Task: estimate the r²SCAN result for tetragonal YMnCoP2 (I-4m2, tetragonal).
Answer: minimum Co–P interatomic distance 2.20 Å, minimum Mn–P interatomic distance 2.20 Å and minimum Y–P interatomic distance 2.98 Å

Task: estimate the r²SCAN result for orthorhombic In4GaAsSb4 (Imm2, orthorhombic) (at p = 4.5 GPa).
Answer: lowest optical phonon frequency at Γ (imaginary shown as negative) 25.89 cm⁻¹

Task: estimate the r²SCAN+rVV10 result for monoclinic TiVSe4 (P2/m, monoclinic).
Answer: mean Bader charge on titanium atoms 1.68 e, mean Bader charge on vanadium atoms 1.41 e and mean Bader charge on selenium atoms -0.77 e

Task: estimate the r²SCAN result for tetragonal Gd4O5 (I4cm, tetragonal).
Answer: mean atomic volume 18 Å3/atom

Task: estimate the r²SCAN result for the tetragonal Co4Pt5 (301) surface (I4/mmm, tetragonal) (Co4Pt5-terminated, with Co4Pt5 beneath).
Answer: perpendicular relaxation of the outermost platinum atoms away from the slab's central plane 0.02 Å and perpendicular relaxation of the outermost cobalt atoms away from the slab's central plane -0.12 Å

Q: What does r²SCAN+rVV10 give for rock-salt rubidium hydride (Fm-3m, cubic)?
A: The specific heat at constant volume at 298 K is 0.442 J g⁻¹ K⁻¹.

Task: estimate the HLE17 result for rhombohedral YZnNS (R-3m, rhombohedral).
Answer: orientationally averaged effective hole mass (harmonic average) 1.567 m_0

Task: estimate the HSE06 result for monoclinic Y3Cu4W8AsO32 (C2, monoclinic) (non-spin-polarized).
Answer: calculated band gap Eg 2.1 eV

Q: What does r²SCAN+U give for CaFe16Ge7O32 (Cm)?
A: The formation energy from the elements is -1.8 eV atom⁻¹.

Q: What does HSE06 give for tetragonal Ba2SeH2 (I4/mmm, tetragonal) (-0.8% [100] uniaxial strain)?
A: The unit cell dimension c is 13.86 Å, the crystallographic density Dx is 4.910 g/cm3, the mean nearest-neighbour (NN) spacing is 2.798 Å, the shortest Ba–neighbor distance in the first coordination shell is 2.627 Å, the longest Ba–neighbour distance in the first coordination sphere is 2.633 Å and the strain averaged over the two transverse directions is 0.146 %.

Q: What does PBEsol give for cubic CuAuSn (F-43m, cubic)?
A: The bulk elastic modulus is 105 GPa.

Q: What does HSE06+D3 give for trigonal germanium diselenide (GeSe2) (P-3m1, trigonal)?
A: The formation energy from the elements is -0.2 eV atom⁻¹.
In the lab, GeSe2 (phase not stated) shows a formation enthalpy of -93.2 kJ/mol (298.15 K).

Task: estimate the r²SCAN result for rhombohedral LaSc2Ag2Sn2 (R-3m, rhombohedral).
Answer: 11 component of the elastic stiffness tensor in Voigt notation 139 GPa, 12 component of the elastic stiffness tensor in Voigt notation 44.7 GPa, 13 component of the elastic stiffness tensor in Voigt notation 35.0 GPa, 33 component of the elastic stiffness tensor in Voigt notation 109 GPa, 44 component of the elastic stiffness tensor in Voigt notation 40.0 GPa and 14 component of the elastic stiffness tensor in Voigt notation 18.1 GPa

Q: What does r²SCAN+SOC give for Pb substituting for In (site 2 of 3) in Pt3In2 (P63/mmc) (1 in 16) (remark: doubtful: it includes the strain energy of another functional's geometry)?
A: The ΔE_sub is 1.2 eV.

Q: What does HSE06 give for monoclinic CsC2O2 (C2/m, monoclinic) (-2.4% [010] uniaxial strain)?
A: The calculated band gap Eg is 4.2 eV.

Q: What does r²SCAN give for tetragonal FePd2Au (P4/mmm, tetragonal)?
A: The formation energy from the elements is -0.1 eV atom⁻¹.